Calculated properties

Formula	Symmetry	Case	Method	Remark	Result
a-Si3N2 (2.467 g/cm3)	-	-	r2SCAN+rVV10	a learned potential made the glass; this method failed its lab check; its conductivities tend to be low	Allen-Feldman thermal conductivity at 300 K 0.912 W/(m K); thermal diffusivity at 300 K 0.512 mm²/s
VTi2O6	Pnnm	-	r2SCAN+U	-	elastic constant (C11) 181 GPa; elastic constant (C12) 87.9 GPa; elastic constant (C13) 127 GPa; elastic constant (C22) 381 GPa; elastic constant (C23) 113 GPa; elastic constant (C33) 311 GPa
InZn8Cu4	I4/mmm	-	r²SCAN	-	reflectance (450 nm) 80 %; reflectance (550 nm) 79 %; reflectance (633 nm) 81 %; reflectance (650 nm) 81 %
magnesium aluminate	R3m	-	r2SCAN shifted to the HSE06 gap	-	onset of direct absorption at 1 per μm 6.54 eV; calculated onset above band gap 0.04 eV; onset of direct absorption at 10 per μm 7.59 eV; direct absorption at 589 nm 0.00 per μm; efficiency of an ideal solar cell 0.5 μm thick by direct absorption 0.0 %
Ag2CdGeS4	Pmn21	In on Cd's site	HSE	further charges may be stable	transition level above valence band (+1/0) 1.73 eV; transition level below conduction band (+1/0) 0.03 eV
BeCdS2	P-4m2	at 300 K	r²SCAN	-	lattice thermal conductivity 13 W/(m K); isotopically pure lattice thermal conductivity 14 W/(m K); lattice thermal conductivity in 100 nm grains 7.0 W/(m K); lattice thermal diffusivity 7.3 mm²/s; isochoric heat capacity 1.82 MJ/(m³ K); heat capacity weighted anharmonic linewidth percent of frequency 1.2
ScTaO4	C2/m	-	HSE06+BSE	-	binding energy of the lowest direct exciton 0.672 eV; energy of the lowest bright exciton 5.156 eV; refractive index at 589 nm with excitons 2.102
Ag2ZnGeS4	Pc	-	r2SCAN, of the electrons alone, at long wavelengths	-	birefringence 0.054; refractive index 2.515
In2Ba6O	P2_1/c	-	r²SCAN	-	states at the Fermi level 0.79 per eV per atom
CdAtBr	P2_1/m	-	r2SCAN+rVV10	-	mean Bader basin volume (Cd) 18.5 Å³; mean Bader basin volume (At) 46.8 Å³; mean Bader basin volume (Br) 37.2 Å³
CaFe2O4-type calcium gallate	-	-	r²SCAN	-	highest mode slope 4.5 cm-1/GPa; highest mode Gruneisen parameter 1.27; least Gruneisen parameter of modes from 50 cm-1 0.7; bulk modulus 189 GPa
Au6Pd2Mg	P4_2/mnm	-	r²SCAN	-	colour CIELAB (L*) 80; colour CIELAB (a*) 2; colour CIELAB (b*) 8; colour CIELAB (C*) 8
Mn2Be2Zn9As2Te10 (101) surface	P-4m2	-	r2SCAN+rVV10	-	surface energy 0.58 J/m²
RuI3	C2/m	-	r²SCAN	-	calculated band gap 0.00 eV
AgNO2	Imm2	-	r2SCAN + spin-orbit coupling	The undoped crystal's own electrons and holes change the coefficient by 10 μV/K or more up to 10¹⁸ per cm³ at 900 K, and the second set's often at heavier doping and lower temperature too. Those values hang on the gap, and on giving electrons and holes the same relaxation time. r2SCAN usually makes a gap too narrow. HSE06 gives these bands a gap of 2.65 eV	undoped Seebeck coefficient with scattering by density of states (900 K) 56 μV/K
chalcopyrite-type zinc germanium phosphide	-	+1% uniaxial strain along [110]	r²SCAN	-	energy relative to the unstrained cell 0.831 meV/atom; uniaxial stress, positive in tension 1.375 GPa
In2Rh4SrGe4	I-42m	-	r²SCAN	-	volume 19.0 Å³ per atom
AlScAg2Te4	I-4	-	r2SCAN+rVV10	-	hole mass (in the ab plane) 2.9 m_e; hole mass (along c) 3.8 m_e
InWTi6	R-3m	-	r²SCAN	-	density 6.88 g/cm³
stannite HgCu2GeS4	I-42m	point defect Cr_Cu	r2SCAN with HSE06 band edges	-	transition level above valence band (+1/0) 0.93 eV; transition level below conduction band (+1/0) 0.16 eV
BaNiIrP2	I-4m2	-	r²SCAN	-	wavelength (dip in reflectance) 560 nm; reflectance (dip in reflectance) 28 %
SrCrAs2O8	C2/m	-	r2SCAN+U	-	elastic constant (C46) -13.6 GPa
C11H4Cl2F3N5O3S4	P-1	-	r2SCAN+rVV10	-	electrons per atom (filled shells, N 2p) 3.3; band centre from the valence band top (filled shells, N 2p) -4.76 eV; electrons per atom (filled shells, S 3p) 3.0; band centre from the valence band top (filled shells, S 3p) -4.89 eV; electrons per atom (filled shells, Cl 3p) 5.0; band centre from the valence band top (filled shells, Cl 3p) -3.84 eV
CaSrSb2As2	Pm	-	r2SCAN+rVV10	-	interband ε2 (0.5 eV) 51; interband ε2 (0.75 eV) 32; interband ε2 (1 eV) 31; interband ε2 (1.25 eV) 28; interband ε2 (1.5 eV) 30; interband ε2 (2 eV) 13
cubic zirconium trialuminide	-	at 3 GPa	SevenNet-0 (machine-learned potential)	-	lowest optical phonon at the zone centre (negative if imaginary) 203.9 cm⁻¹
VNICl3	P-1	at 300 K	r2SCAN+U+rVV10	-	lattice thermal conductivity within one 100 nm grain (a) 1.1 W/(m K); lattice thermal conductivity within one 100 nm grain (b) 1.4 W/(m K); lattice thermal conductivity within one 100 nm grain (c) 0.69 W/(m K)
HgMg2S3	Fdd2	point defect Hg_S, site 16b at 0.01 0.42 0.88	HSE	further charges may be stable	transition level above valence band (+2/0) 2.02 eV; transition level below conduction band (+2/0) 0.72 eV; transition level above valence band (0/-2) 2.73 eV; transition level below conduction band (0/-2) 0.01 eV
SnNi6As	P4/mmm	-	r²SCAN	-	reflectance (450 nm) 51 %; reflectance (550 nm) 62 %; reflectance (633 nm) 68 %; reflectance (650 nm) 69 %
NpAc2Tl3S6	C2/m	-	r2SCAN+rVV10	-	sizes of spin moments (with spin-orbit coupling, Np) 3.48 μB
CrV4	R-3m	-1% uniaxial strain along [0001]	r²SCAN	-	mean transverse strain 0.419 %
amorphous Hf50Y26Si24 oxide	-	-	r2SCAN+rVV10	a learned potential made the glass; this method failed its lab check; its conductivities tend to be low	Allen-Feldman thermal conductivity (600 K) 0.875 W/(m K)
RhNiLa2O6	P2_1/c	-	r2SCAN+U shifted to the HSE06 gap	-	refractive index at long wavelengths 2.64; electronic permittivity 6.96; refractive index at 589 nm 1.87; birefringence at long wavelengths 0.266; birefringence at 589 nm 0.707; onset of direct absorption at 1 per μm 1.65 eV